DFT results

Within G0W0 with spin-orbit coupling, rhombohedral HO4SeY3 (R-3m, No. 166) is found to have a theoretical bandgap of 3.9 eV. orthorhombic AgMg6Zn5 (Cmmm, No. 65) was studied in r2SCAN meta-GGA, where its density of states at the Fermi level equals 0.28 per eV per atom. Within r2SCAN meta-GGA, cubic CaMg13 (Fm-3c, No. 226) is found to have a real permittivity ε′ at 633 nm of -27 and an imaginary part of the relative permittivity at 633 nm of 14. tetragonal Br2FrNa (P4/nmm, No. 129) was studied in r2SCAN+rVV10, where its energy above the convex hull equals 47 meV atom⁻¹, its crystallographic density D_x equals 4.45 g/cc and its formation energy E_f calculated with spin–orbit coupling (SOC) equals -1.847 eV/atom. monoclinic MgO4ScV (C2/m, No. 12) was studied in HSE06 hybrid DFT, where its theoretical bandgap equals 3.0 eV. Within r2SCAN meta-GGA, tetragonal Mg4Rh5Zn (P4/mmm, No. 123) is found to have a n(Rh 4d) per atom summed over filled states of 8.8, a rhodium 4d band centre (filled states only, Fermi level at zero) of -1.76 eV, a n(Zn 3d) per atom summed over filled states of 10 and a zinc 3d band centre (filled states only, Fermi level at zero) of -6.62 eV. A S vacancy (VS) in tungstenite (S2W) (P6_3/mmc, No. 194) was studied in r2SCAN+rVV10 with HSE06 band edges, where its zero-phonon line for hole capture in charge state -1 equals 1.16 eV, its relaxation energy for hole capture in charge state -1 equals 0.10 eV, its average phonon energy ⟨ħω⟩ for hole trapping at a defect of charge -1 equals 23 meV, its lower bound to the Huang-Rhys S factor for hole capture at a centre in charge state -1 equals 4.2, its classical energy barrier for hole capture by multiphonon emission at charge -1 equals 2.91 eV and its photoluminescence peak energy for radiative recombination of a valence-band hole with the defect in charge state -1 equals 1.06 eV. Within r2SCAN+rVV10, monoclinic C17H15NS (P2_1, No. 4) is found to have an electron band mass of 14.00 mₑ. Within a learned potential, glassy SiMgON (25.5 at.% Si, 14.9 at.% Mg, 47.1 at.% O and 12.5 at.% N) is found to have a dens. of 2.669 g/cc, a total atom concentration of 80.103 atoms/nm³ and a mean cation coordination number of 4.282. Within r2SCAN meta-GGA, cubic Cr2GeS4 (Fd-3m, No. 227) is found to have a magnetic moment per atom of 0.9 μB/atom. Within r2SCAN+rVV10 with HSE06 band edges, Sn at the Bi position (SnBi) in rhombohedral Bi2SSe2 (R3m, No. 160) (position 3a, x/a = 0, y/b = 0, z/c = 0.2) (remark: further charges may be stable) is found to have a zero-phonon line for hole capture in charge state -1 of 0.68 eV, a relaxation energy for hole capture in charge state -1 of 0.32 eV, an average phonon energy ⟨ħω⟩ for hole trapping at a defect of charge -1 of 20 meV, a lower bound to the Huang-Rhys S factor for hole capture at a centre in charge state -1 of 16.2, a classical energy barrier for hole capture by multiphonon emission at charge -1 of 0.10 eV and a photoluminescence peak energy for radiative recombination of a valence-band hole with the defect in charge state -1 of 0.36 eV. tetragonal AgCu2SbSe4 (I-42m, No. 121) was studied in r2SCAN meta-GGA, where its ρλ along the worst axis equals 637 ×10⁻¹⁶ Ω m². Within r2SCAN meta-GGA, monoclinic Ni4Pt3Ru (C2/m, No. 12) is found to have a principal EFG component V_zz at the Ru site of 2.34 ×10²¹ V/m², an EFG asymmetry (Ru) of 0.24, a Ru quadrupolar coupling magnitude of 26.0 MHz and a highest zero-field quadrupole resonance frequency of the Ru nuclei of 7.70 MHz. Within r2SCAN+U shifted to the HSE06 gap, HfVF6 (Fm-3m) is found to have a n_∞ of 1.48, a high-frequency dielectric constant of 2.19, an index of refraction n for 589 nm light of 1.50, an Abbe value of 26, a threshold energy for direct absorption of 1 per micrometer of 4.25 eV and a theoretical onset energy in excess of the band gap E_g of 0.31 eV. Interstitial Zn in HgZn3Se4 (Pmn21) (in the growth that favours it most) was studied in r2SCAN+rVV10 with HSE06 band edges, where its formation energy E_f of the defect with charge 0 for a Fermi level at the top of the valence band equals 3.26 eV. Within DFT (PBEsol), cubic AsAuSr2 (Fm-3m, No. 225) (remark: without LO-TO splitting) is found to have a highest-frequency Γ mode without LO–TO splitting of 128 cm⁻¹.